Calculated properties

r²SCAN+U gives NiTaO4 (space group P2/c) a C11 of 279 GPa, a C12 of 156 GPa, a C13 of 143 GPa, a C22 of 322 GPa, a C23 of 95.4 GPa and a C33 of 313 GPa.
r2SCAN predicts that La2Cu2O2SeS (space group P4mm) has an electric field gradient (EFG) Vzz at copper nuclei of -1.15 ×10²¹ V/m², an asymmetry parameter of the electric field gradient at Cu of 0.12, a Cu NQCC (absolute value) of 6.14 MHz, a highest pure quadrupole resonance frequency of copper of 3.08 MHz, an electric field gradient (EFG) Vzz at oxygen nuclei of 0.81 ×10²¹ V/m² and an asymmetry parameter of the electric field gradient at O of 0.18.
r2SCAN gives monoclinic Ti3TaPd (space group C2/m) a g(EF) of 0.81 per eV per atom.
r²SCAN shifted to the HSE06 gap predicts that monoclinic LaSe2F (space group C2/m) has a computed onset–gap separation (E_onset − E_gap) of 0.87 eV, a direct absorption edge (α = 10 μm⁻¹) of 2.91 eV, an α at 589 nm (direct transitions only) of 1.5 per μm and a maximum theoretical PV efficiency for a 0.5-micrometer-thick absorber (direct absorption only) of 12.1 %.
r²SCAN+rVV10 predicts that amorphous Bi58Zr36Nb6 oxide (remark: a learned potential made the glass) has a mass density of 7.221 g/cm3, a Young's modulus of 63.9 GPa, a ⟨CN_cation⟩ of 5.58, an average nearest-neighbor bond length of 2.204 Å and a formation energy relative to the pure elements of -2.34 eV per atom.
HSE06 gives cubic cesium lead tribromide a computed lowest direct bandgap of 2.13 eV, a computed electronic band gap Eg with SOC included of 0.82 eV and a computed Eg^dir (with SOC) of 0.82 eV.
r²SCAN+rVV10 shifted to the HSE06 gap gives monoclinic NiSiSe3 (space group C2/m) a refractive index extrapolated to infinite wavelength of 2.67, an optical dielectric constant of 7.15, a refractive index at 589 nm of 2.92, an optical birefringence (λ → ∞) of 0.402, a birefringence value (Δn) at λ = 589 nm of 0.483 and a direct absorption edge (α = 1 μm⁻¹) of 2.50 eV.
r²SCAN and r²SCAN+rVV10 gives tetragonal ZnAl2Te4 (zinc aluminum telluride) (space group P-42m) a total (electronic + ionic) dielectric constant of 10.
r2SCAN predicts that the (100) surface plane of monoclinic CaWB3 (space group P21/m) (terminated by Ca over W and, on the other side, terminated by B over B) has an average surface energy of 2.08 J/m2 and an isotropic part of the mean tensile surface stress of 1.7 N/m.
r2SCAN predicts that monoclinic Pd2Pt3Cu2 (space group C2/m) has an average volume per atom of 14 Å³/atom.
r²SCAN+SOC gives NH4AgMoS4 (space group I-4) (remark: The undoped crystal's own electrons and holes change the coefficient by 10 μV/K or more up to 10¹⁸ per cm³ at 900 K, and the second set's often at heavier doping and lower temperature too. Those values hang on the gap, and on giving electrons and holes the same relaxation time. r2SCAN usually makes a gap too narrow. HSE06 gives these bands a gap of 2.02 eV) a ni at 900 K of 1.1e+17 cm⁻³.
r2SCAN predicts that orthorhombic Ta2O5 (tantalum(V) oxide) (space group Cmcm) has an effective mass of electrons along the crystallographic a axis of 0.47 m₀, an effective electron mass in the c direction of 2.7 m₀ and an electron effective mass along b of 4.5 m₀.
HSE06 gives the (100) surface plane of monoclinic Ca3Al2TiO8 (space group P21) (terminated by a half layer of O over 2 O, from the bulk band edges) an E_vac − E_CBM of 2.4 eV.
r2SCAN gives tetragonal GdCu2Sn2 (space group P4/nmm) an average volume per atom of 20 Å³/atom.
r²SCAN+rVV10 gives Pb(100) [Fm-3m] grown on CuSe2(010) [Pnnm] an ideal work of separation of 0.766 J/m2, a minimum atom–atom distance between film and substrate of 2.91 Å and a Φ(Pb) − Φ(CuSe2) of -1.37 eV.
r2SCAN predicts that trigonal ordered In0.25Ga0.75N (space group P3m1) (remark: signs depend on the cell's orientation) has a piezo constant e15 of -0.39 C m⁻², a piezo constant e22 of 0.24 C m⁻², a piezo constant e31 of -0.38 C m⁻² and a piezo constant e33 of 0.74 C m⁻².
HSE06 predicts that CsAgPuSeS2 (space group P21/m) has a computed lowest direct bandgap of 0.66 eV.
HSE06 predicts that Tl3PuSb2S6 (space group P-1) has a computed electronic band gap of 1.5 eV.
r2SCAN predicts that PdCu2 (space group I4/mmm) has a ΔEf of -0.1 eV per atom.
r²SCAN+rVV10 predicts that orthorhombic Rb2Se5 (space group P212121) has a C11 of 27.9 GPa, a C12 of 10.1 GPa, a C13 of 8.5 GPa, a C22 of 33.5 GPa, a C23 of 9.5 GPa and a C33 of 27.2 GPa.
r2SCAN predicts that tetragonal NiZn4 (space group I4/m) has an electric field gradient (EFG) Vzz at nickel nuclei of 0.25 ×10²¹ V/m², an asymmetry parameter of the electric field gradient at Ni of 0.00, a Ni NQCC (absolute value) of 0.980 MHz, a highest pure quadrupole resonance frequency of nickel of 0.490 MHz, an electric field gradient (EFG) Vzz at zinc nuclei of 2.71 ×10²¹ V/m² and an asymmetry parameter of the electric field gradient at Zn of 0.92.
r2SCAN gives monoclinic BaLa8Ir5 (space group C2/m) a ΔEf of -0.7 eV per atom.
r2SCAN predicts that orthorhombic ScMn3C2 (space group Amm2) has a real relative permittivity (n² − k²) at 633 nm of 5.7 and an ε″(633 nm) of 19.
r²SCAN+rVV10 predicts that triclinic C16H12N2O5 (space group P-1) has an effective hole mass at 10 degrees from the direction perpendicular to the a–c plane of 9.3 m₀.